DFT results

Q: What does r2SCAN give for monoclinic Sr₂P₂O₇ in No. 12 (remark: without LO-TO splitting)?
A: The highest Γ-point phonon frequency is 1101 cm^-1.

Q: What does r2SCAN give for tetragonal La₂CdO₂Se₂ in No. 137?
A: The formation energy relative to the convex hull is 0.0 meV/atom, the E_coh per atom is 5.47 eV/atom and the D_calc is 6.18 g/cm³.
In the lab, it shows a density of 6.256 g/cm³ (tetragonal, calculated from X-ray cell).

Task: estimate the r2SCAN with HSE06 band edges result for an Al substitutional on Ga (AlGa) in wurtzite GaN (optimal growth conditions for forming the defect).
Answer: energy of formation for net charge 0 with the electron chemical potential at the VBM -0.05 eV

Q: What does r2SCAN give for tetragonal AgAu₁₅In₄ in No. 123?
A: The Ag–Au nearest-neighbor distance is 2.91 Å, the shortest Au–Au distance is 2.91 Å and the Au–In nearest-neighbor distance is 2.93 Å.

Q: What does r2SCAN+rVV10 give for TaIrSe4 in Cm?
A: The theoretical monolayer bandgap Eg is 0.73 eV, the theoretical monolayer direct band gap is 0.86 eV and the theoretical single-layer band gap including spin-orbit interaction is 0.61 eV.

Task: estimate the r2SCAN result for orthorhombic BaAuAl₂ in No. 63.
Answer: average net Bader charge per Ba atom 1.19 e, average net Bader charge per Au atom -3.16 e and average net Bader charge per Al atom 0.99 e

Q: What does r2SCAN+rVV10 give for PdSe4S2Br2 in P-1?
A: The magnitude of e²qQ/h at the Br site is 283 MHz and the position of the highest-frequency peak in the bromine NQR spectrum is 141 MHz.

Task: estimate the r2SCAN result for CaAg4ZnIn2 in R-3m.
Answer: elastic tensor component C11 116 GPa, elastic tensor component C12 62.5 GPa, elastic tensor component C13 41.3 GPa, elastic tensor component C33 49.6 GPa, elastic tensor component C44 8.2 GPa and elastic tensor component C14 -11.3 GPa

Q: What does r2SCAN give for InSbO4 in P21/c?
A: The principal component of the electric field gradient at the indium site is 11.4 ×10²¹ V/m², the In quadrupolar asymmetry parameter ηQ is 0.48, the magnitude of e²qQ/h at the In site is 213 MHz, the position of the highest-frequency peak in the indium NQR spectrum is 34.8 MHz, the principal component of the electric field gradient at the antimony site is -12.5 ×10²¹ V/m² and the Sb quadrupolar asymmetry parameter ηQ is 0.26.

Task: estimate the r2SCAN+rVV10 result for triclinic C₁₄H₁₈CuMo₄N₁₀O₁₃ in No. 2.
Answer: formation energy -0.6 eV/atom

Task: estimate the r2SCAN result for orthorhombic CrAu₃ in No. 59.
Answer: principal component of the electric field gradient at the chromium site 0.26 ×10²¹ V/m², Cr quadrupolar asymmetry parameter ηQ 0.65, magnitude of e²qQ/h at the Cr site 0.925 MHz and position of the highest-frequency peak in the chromium NQR spectrum 0.495 MHz

Task: estimate the r2SCAN + SOC result for monoclinic IrBi₂ in No. 14 (remark: The undoped crystal's own electrons and holes change the coefficient by 10 μV/K or more up to 10²⁰ per cm³ at 300 K, up to 10²⁰ at 600 K and up to 10²¹ at 900 K, and the second set's often at heavier doping and lower temperature too. Those values, of which some even have their sign reversed, hang on the overlap, and on giving electrons and holes the same relaxation time. HSE06 gives these bands a gap of 0.07 eV).
Answer: number density of carriers of each sign without doping at 300 K 1.8e+19 cm^-3, number density of carriers of each sign without doping at 600 K 4.6e+19 cm^-3 and number density of carriers of each sign without doping at 900 K 1.1e+20 cm^-3